First-principles data

GdLiO₂ in R3̄m | HSE06 | unit cell volume (hexagonal axes) 188.3 Å³ | number of formula units Z 3
rutile tin(IV) oxide in P4₂/mnm | PBEsol, at 300 K with vibrations, on the crystal relaxed again in that | unit cell volume 73.62 Å³ | number of formula units Z 2
CoPt₃ in I4/mmm | r2SCAN | unit cell volume (Z = 2) 115.7 Å³
GaTa in Cmmm | PBE | unit cell volume 67.01 Å³ | number of atoms in the cell 4
Li2Ag in R3m | rev-vdW-DF2 | unit cell volume (hexagonal axes) 158.1 Å³ | number of formula units Z 3
palladium diantimonide in C2/c | r2SCAN | unit cell volume (12 atoms) 312.1 Å³
Pd₈Se₂Te in C2/m | r2SCAN | unit cell volume (22 atoms) 369.4 Å³
Ba₃HfO₉Ti₂ in Pmm2 | r2SCAN | unit cell volume 202.6 Å³ | number of formula units Z 1 | volume per atom 13.51 Å³
As₃LaSb₂ in P6̄m2 | r2SCAN | unit cell volume (Z = 1) 158.8 Å³
In5GaSb6 in C2 | r2SCAN | unit cell volume (Z = 2) 817.7 Å³ | volume per atom 34.07 Å³
layered lithium cobalt dioxide in R3̄m | PBEsol | unit cell volume (hexagonal axes, Z = 3) 94.69 Å³
AsCuTl in P4/nmm | r2SCAN+rVV10 | unit cell volume 127.6 Å³ | number of atoms in the cell 6 | volume per atom 21.27 Å³
CaCdTe₃Zn in P3m1 | PBE | unit cell volume (6 atoms) 219.3 Å³
lanthanum tetraboride in P4/mbm | HSE06 | unit cell volume 221.4 Å³ | number of atoms in the cell 20
BaCa₂S₈Sr in P2 | PBEsol | unit cell volume 294.7 Å³ | number of atoms in the cell 12 | volume per atom 24.56 Å³
HgMgSe₂Te₂Zn₂ in C2 | HSE06 | unit cell volume (16 atoms) 453.6 Å³
ordered Sc₀.₅Al₀.₅N in R3̄m | rev-vdW-DF2 | unit cell volume (hexagonal axes, 12 atoms) 118.8 Å³
GeP₆Si₂Zn₃ in C2 | r2SCAN+SOC | unit cell volume (Z = 2) 460.5 Å³
Al₂Ga₂P₃Sb in R3m | PET-MAD-S 1.6 (machine-learned potential) | unit cell volume (hexagonal axes) 538.0 Å³ | number of formula units Z 3
HoFeO3 in Pnma | PBEsol | unit cell volume (Z = 4) 216.6 Å³
Co₁₂Lu₂P₇ in P6̄ | r2SCAN | unit cell volume 243.0 Å³ | number of atoms in the cell 21 | volume per atom 11.57 Å³
Ga₂Ge₂Se₅ in P3̄m1 | rev-vdW-DF2 | unit cell volume (Z = 1) 200.0 Å³
Bi₄O₄SeTe in Cmmm | PBEsol | unit cell volume 382.2 Å³ | number of atoms in the cell 20
CdHgZnTe3 in P3m1 | r2SCAN | unit cell volume (Z = 1) 197.5 Å³
iron diantimonide in Pnnm | r2SCAN | unit cell volume (Z = 2) 126.3 Å³
Cl₆Cs₂CuI in I4/mmm | r2SCAN+rVV10 | unit cell volume 618.6 Å³ | number of formula units Z 2
YTiNbO6 in P212121 | r2SCAN | unit cell volume 421.9 Å³ | number of formula units Z 4
AlBP₂ in P3m1 | r2SCAN | unit cell volume 191.2 Å³ | number of formula units Z 3
Mg4SnZnO6 in P-3m1 | HSE06 | unit cell volume (Z = 1) 124.2 Å³
B19 PtTi in Pmma | MACE-MPA-0 (machine-learned potential) | unit cell volume 62.54 Å³ | number of atoms in the cell 4
AlGa₂LuS₆ in R3 | LDA | unit cell volume (hexagonal axes) 561.3 Å³ | number of atoms in the cell 30
FeRhPt4 in Amm2 | PBEsol | unit cell volume 172.5 Å³ | number of formula units Z 2